Calculated properties

crystal; symmetry; method; remark; result
Bi4WMoO12; #4; r²SCAN; -; "unit-cell volume (36 atoms) 500.4 Å³; volume per atom 13.90 Å³"
MnCo4; #87; r²SCAN; doubtful; "cell volume 114.5 Å³; number of atoms in the cell 10"